According to r2SCAN meta-GGA, La3Ir2Pd2Sn4 (Immm) has an imaginary part of the dielectric constant due to interband transitions at 0.5 eV of 39, an imaginary part of the dielectric constant due to interband transitions at 0.75 eV of 44, an imaginary part of the dielectric constant due to interband transitions at 1 eV of 29, an imaginary part of the dielectric constant due to interband transitions at 1.25 eV of 18, an imaginary part of the dielectric constant due to interband transitions at 1.5 eV of 17 and an imaginary part of the dielectric constant due to interband transitions at 2 eV of 15.
According to DFT (PBEsol), Sc4HfZrCo6 (I4/mmm) has a DOS within ~0.4 eV of E_F of 0.617 states/eV per atom, a DOS spin polarization near E_F of 14.58 % and a maximum local spin moment of 0.592 μB.
At the DFT (PBEsol) level, Cd2PbZnSTe3 (Amm2) (with the lattice vectors of Cd2HgZnSTe3) shows a lowest q = 0 optical phonon frequency ν_opt (minus sign if imaginary) of -30.37 1/cm.
According to PET-OMat-S (machine-learned potential), Li4AgCl5 (R3m) has an incompressibility of 25 GPa.
According to DFT (PBEsol), Sn4GeTe5 (I4) has a calculated energy band gap of 0.25 eV.
At the r2SCAN+rVV10 level, BiV3O9 (100) (C2/c) shows a VBM depth below vacuum of 6.28 eV.
At the r2SCAN meta-GGA level, YV6Sn4Ge2 (P6/mmm) shows a saturation magnetization of 0.055 T and a spin polarization at the Fermi level of -20 %.
At the r2SCAN meta-GGA level, Mg5Ga4Al (P4/mmm) shows a mean Bader effective charge Q_B of Mg of 1.51 e, a mean Bader effective charge Q_B of Ga of -1.52 e and a mean Bader effective charge Q_B of Al of -1.49 e.
At the r2SCAN+rVV10 with HSE06 band edges level, Se vacancy in tetradymite-type Sb2Te2Se (R-3m) (in the growth that favours it most) shows a ΔH_f (E_F = E_VBM + E_g/2) of 1.18 eV.
At the DFT (PBEsol) level, Co7Cu (Fm-3m) shows a DOS within ~0.2 eV of E_F of 1.151 states/eV per atom, a DOS spin polarization near E_F of -74.00 %, a modulus of rigidity (Hill average) of 109.6 GPa, a Young's modulus (Voigt–Reuss–Hill average) of 285.2 GPa, an elastic stiffness coefficient c11 of 322.0 GPa and an elastic stiffness coefficient c12 of 197.1 GPa.
At the r2SCAN meta-GGA level, YCuIn (P-62m) shows a wavelength of the reflectance dip of 430 nm and a dip reflectance of 43 %.
At the r2SCAN meta-GGA level, Cr2MnPd9 (P4/mmm) shows a shortest Cr–Pd distance of 2.75 Å, a shortest Mn–Pd distance of 2.75 Å and a shortest Pd–Pd distance of 2.75 Å.